Computed values

With r2SCAN meta-GGA, we obtain for intermetallic Hf2RuPt5 (Pbam, #55) a mean Bader charge on hafnium atoms of 1.93 e, a mean Bader charge on ruthenium atoms of -0.24 e and a mean Bader charge on platinum atoms of -0.73 e.
Calculations on intermetallic SrPt6Ga12 (R-3m, #166) with r2SCAN meta-GGA yield a mean Bader charge on strontium atoms of 1.41 e, a mean Bader charge on platinum atoms of -1.17 e and a mean Bader charge on gallium atoms of 0.46 e.
With r2SCAN meta-GGA, we obtain for intermetallic La4Ag2In5 (P2/m, #10) a mean Bader charge on lanthanum atoms of 1.27 e, a mean Bader charge on silver atoms of -0.87 e and a mean Bader charge on indium atoms of -0.67 e.
With r²SCAN+U, we obtain for Ca2Co3Fe5O24Sr6 (P2, #3) a mean Bader charge on strontium atoms of 1.63 e, a mean Bader charge on calcium atoms of 1.64 e, a mean Bader charge on cobalt atoms of 1.75 e, a mean Bader charge on iron atoms of 1.96 e and a mean Bader charge on oxygen atoms of -1.17 e.
With r²SCAN+rVV10, we obtain for C13H7Cl2N2O2 (P-1, #2) a mean Bader charge on carbon atoms of 0.15 e, a mean Bader charge on hydrogen atoms of 0.10 e, a mean Bader charge on oxygen atoms of -0.51 e, a mean Bader charge on nitrogen atoms of -0.55 e and a mean Bader charge on chlorine atoms of -0.22 e.
Calculations on Br3NbS (C2/c, #15) with r²SCAN+rVV10 yield a mean Bader charge on niobium atoms of 1.80 e, a mean Bader charge on sulfur atoms of -0.30 e and a mean Bader charge on bromine atoms of -0.50 e.
Calculations on the scandium cobalt silicide Sc2Co3Si (R-3m, #166) with r2SCAN meta-GGA yield a mean Bader charge on scandium atoms of 1.49 e, a mean Bader charge on cobalt atoms of -0.79 e and a mean Bader charge on silicon atoms of -0.62 e.
Calculations on Ac2CrO6 (C2/c) with r2SCAN meta-GGA yield a mean Bader charge on chromium atoms of 2.18 e, a mean Bader charge on actinium atoms of 2.31 e and a mean Bader charge on oxygen atoms of -1.13 e.
With r2SCAN meta-GGA, we obtain for intermetallic Sr2AgGa3Sn4 (P-4m2, #115) a mean Bader charge on strontium atoms of 1.43 e, a mean Bader charge on silver atoms of -0.54 e, a mean Bader charge on gallium atoms of -0.26 e and a mean Bader charge on tin atoms of -0.39 e.
Calculations on the strontium zinc silicide SrZnSi2 (Pnma, #62) with r2SCAN meta-GGA yield a mean Bader charge on strontium atoms of 1.34 e, a mean Bader charge on zinc atoms of 0.08 e and a mean Bader charge on silicon atoms of -0.71 e.
Calculations on intermetallic Ca3AgSn12 (P4/mmm, #123) with r2SCAN meta-GGA yield a mean Bader charge on calcium atoms of 1.33 e, a mean Bader charge on silver atoms of -0.01 e and a mean Bader charge on tin atoms of -0.33 e.
With r2SCAN meta-GGA, we obtain for intermetallic Ba3In2Al2 (C2/m, #12) a mean Bader charge on barium atoms of 1.17 e, a mean Bader charge on indium atoms of -1.18 e and a mean Bader charge on aluminum atoms of -0.56 e.
With r²SCAN+U, we obtain for Ba2CrO4 (Pnma) a mean Bader charge on barium atoms of 1.58 e, a mean Bader charge on chromium atoms of 1.89 e and a mean Bader charge on oxygen atoms of -1.27 e.
Calculations on intermetallic Ca2Ga (P-62m, #189) with r2SCAN meta-GGA yield a mean Bader charge on calcium atoms of 1.26 e and a mean Bader charge on gallium atoms of -2.51 e.
With r2SCAN meta-GGA, we obtain for the strontium rhodium tin phosphide SrRh2SnP (P4/nmm, #129) a mean Bader charge on strontium atoms of 1.39 e, a mean Bader charge on rhodium atoms of -0.59 e, a mean Bader charge on tin atoms of 0.21 e and a mean Bader charge on phosphorus atoms of -0.42 e.
With r2SCAN meta-GGA, we obtain for La2Ir4SbAs3 (P-4m2) a mean Bader charge on lanthanum atoms of 1.61 e, a mean Bader charge on iridium atoms of -0.85 e, a mean Bader charge on antimony atoms of 0.53 e and a mean Bader charge on arsenic atoms of -0.12 e.